Simulation summary

K3Al2As3 in P21/m, selenium at the arsenic position (Se_As), site 2e at 0.67 0.25 0.26 / HSE06 / (+/-) level relative to the valence band maximum 1.69 eV / (+/-) level's depth below the conduction band minimum 0.40 eV
Ba3MgSi2O8 in P-3m1 / r2SCAN / heat of formation -3.22 eV atom⁻¹
Zn2VO4 (001) in Imma / r2SCAN (remark: may be polar) / surface energy 1.24 J/m2
fluorite-type calcium difluoride in Fm-3m, diffusion of interstitial copper, q=+2, unpaired electrons: 1 / r2SCAN / energy barrier for three-dimensional migration 2.04 eV
ThZr2F12 in C2/m / HSE06 / computed VBM–CBM gap 8.09 eV
orthorhombic nickel monosilicide in Pnma, -3% uniaxial strain along [001], other dimensions held / HSE06 / DOS near EF (about ±0.2 eV) 0.184 states/eV per atom
HgSnSe in P3m1 / r2SCAN+rVV10 / modulus of rigidity (G) 11.0 GPa / Young's modulus E 29.0 GPa / Poisson coefficient 0.32 / density 8.02 g/cc / bulk modulus B 26.0 GPa / universal elastic anisotropy index 3.9
CuNbO3 in C2/m, (110) surface, ending in O over O and NbO, from the bulk band edges / r2SCAN / conduction band minimum below the vacuum level 5.06 eV
Ir2MnSi in I4/mmm / r2SCAN / heat of formation -0.54 eV atom⁻¹
Co2AuSn in P4/mmm / r2SCAN (remark: doubtful: it relaxed to a cell whose proportions differ from the given one's by over 8%; without LO-TO splitting) / ω_max(Γ) 218 1/cm
CsNaLiTaS4 in I-4, at 4 GPa / r2SCAN / lattice constant a 6.834 angstrom / c-axis length 8.441 angstrom / density 3.977 g/cc / average nearest-neighbour interatomic distance 2.476 angstrom / shortest S nearest-neighbour distance 2.263 angstrom / d_max from S to its first coordination shell 2.456 angstrom
Rb3Tl2AgO2S in P-4m2 / r2SCAN (remark: doubtful) / direction-averaged hole mass mh (harmonic mean) 0.709 m_e
InSb2Se in C2/m / HSE06+SOC / Seebeck coefficient S of the undoped material at 300 K 17 uV/K / Seebeck coefficient S of the undoped material at 600 K 25 uV/K / Seebeck coefficient S of the undoped material at 900 K 30 uV/K
HfTi2Ga in P4/mmm / r2SCAN / DOS near EF (about ±0.2 eV) 0.908 states/eV per atom / Drude ħω_p (rms average over x, y and z) 3.551 eV / intraband plasma frequency ωp (E ∥ ab) 3.504 eV / ωp ∥ c 3.643 eV / directionally averaged resistivity–mean free path product 12.68 10⁻¹⁶ Ω m² / basal-plane ρλ 12.99 10⁻¹⁶ Ω m²
Sr3PbS4 in Pmmm / r2SCAN+rVV10 / heat of formation -2.04 eV atom⁻¹
Ba3Mn2S7 in I4/mmm, at 300 K / r2SCAN (remark: metallic, and in good metals electrons carry most of the heat; the lattice part leaves out scattering by electrons, so may be too high) / lattice thermal conductivity 0.97 W m⁻¹ K⁻¹ / lattice thermal conductivity κl in the absence of isotopic disorder 0.98 W m⁻¹ K⁻¹ / polycrystalline lattice thermal conductivity (100 nm grain size) 0.87 W m⁻¹ K⁻¹ / thermal diffusivity of the lattice 0.59 mm²/s / constant-volume heat capacity 1.66 MJ/(m³ K) / heat-capacity-weighted relative anharmonic linewidth (% of phonon frequency) 6.8
SiS2 in P6322 / r2SCAN / minimum optical phonon frequency ω_min at the Γ point (imaginary modes negative) -165.6 1/cm / average ε∞ 4.640 / orientationally averaged refractive index in the long-wavelength limit 2.154 / birefringence (ne − no) 0.131
CoNi4 (121) in I4/m / r2SCAN / surface energy 2.16 J/m2
alpha-praseodymium metaborate, at 300 K / r2SCAN / lattice contribution to the thermal conductivity along a within one grain of size 100 nm 5.9 W m⁻¹ K⁻¹ / phonon thermal conductivity in the b direction inside one 100 nm grain 2.8 W m⁻¹ K⁻¹ / lattice thermal conductivity κL of an individual 100 nm crystallite along the c axis 3.1 W m⁻¹ K⁻¹
Hf3MoAl2 in P-3m1 / r2SCAN / density 10.27 g/cc / energy above the convex hull of competing phases 8 meV/atom / cohesive energy 5.69 eV atom⁻¹ / N(EF) 0.22 per eV per atom
Sc2Pt2Ga in C2/c / r2SCAN / interband imaginary permittivity ε″ at 0.5 eV 85 / interband imaginary permittivity ε″ at 0.75 eV 60 / interband imaginary permittivity ε″ at 1 eV 35 / interband imaginary permittivity ε″ at 1.25 eV 27 / interband imaginary permittivity ε″ at 1.5 eV 22 / interband imaginary permittivity ε″ at 2 eV 15
ruthenia (100) in C2/m, 20.7 Å film / r2SCAN+rVV10 / work function 5.80 eV; vs experiment: RuO2 (P42/mnm): work function 5 eV (approximate, electrode)
Sr6Sn2O in P21/c / r2SCAN / m*_DOS (electrons) 0.37 m_e / conduction-band effective DOS at 300 K 5.7e+18 per cm³ / energy separation to the next conduction band 0.00 eV / effective mass (holes) 2.8 m_e / hole density-of-states effective mass 5.3 m_e / effective density of states in the valence band at 300 K 3e+20 per cm³
ferroelectric LiTaO3 in R3c, interstitial N / HSE06 / spectral width of the emission at T = 300 K (e⁻ capture, initial q = +3) 0.98 eV
tellurium(VI) oxide in Pnma, negative charge carriers (e⁻) / r2SCAN+SOC / highest power factor normalised by the relaxation time at 300 K 3.2 ×10¹⁰ W/(m K² s) / highest power factor normalised by the relaxation time at 600 K 8.9 ×10¹⁰ W/(m K² s) / highest power factor normalised by the relaxation time at 900 K 16 ×10¹⁰ W/(m K² s)
ordered W0.5Mo0.5, slab cut parallel to the (111) plane, about 7 Å thick, with Nb for the outermost W / PBEsol / work function 3.61 eV
Rb3Tl2S4 in C2/c / r2SCAN+rVV10 / Rb 4p PDOS per atom integrated over occupied states 6.0 / mean energy of the filled rubidium 4p states measured from the Fermi level -11.75 eV / Tl 6s PDOS per atom integrated over occupied states 1.3 / mean energy of the filled thallium 6s states measured from the Fermi level -6.72 eV / Tl 6p PDOS per atom integrated over occupied states 1.4 / S 3p PDOS per atom integrated over occupied states 4.9
NaAgGa6 in P4/mmm / r2SCAN / net magnetic moment μ 0.00 μ_B/atom
Y4AuAl12 (110) in Im-3m / r2SCAN / surface energy 1.29 J/m2
a-Ta0.51Si0.35Hf0.14O2.255 / r2SCAN+rVV10 (remark: a learned potential made the glass; the cells have voids; this method failed its lab check; its conductivities tend to be low) / AF thermal conductivity at 100 K 0.325 W m⁻¹ K⁻¹ / AF thermal conductivity at 150 K 0.428 W m⁻¹ K⁻¹ / AF thermal conductivity at 200 K 0.501 W m⁻¹ K⁻¹ / AF thermal conductivity at 250 K 0.555 W m⁻¹ K⁻¹ / AF thermal conductivity at 400 K 0.655 W m⁻¹ K⁻¹ / AF thermal conductivity at 500 K 0.692 W m⁻¹ K⁻¹
boron nitride in F-43m, hydrogen-hydrogen pair (H_i–H_i) / HSE06 / association energy (EF at the VBM, > 0 is attractive) -0.39 eV / association energy (EF at midgap, > 0 is attractive) 1.52 eV / association energy (EF at the CBM, > 0 is attractive) -0.09 eV / association energy (neutral defects, > 0 is attractive) 3.57 eV
orthorhombic silicon(IV) selenide, chromium at the silicon position (Cr_Si), in the growth that favours it most / r2SCAN+rVV10 with HSE06 band edges (remark: further charges may be stable) / defect formation energy at mid-gap 1.32 eV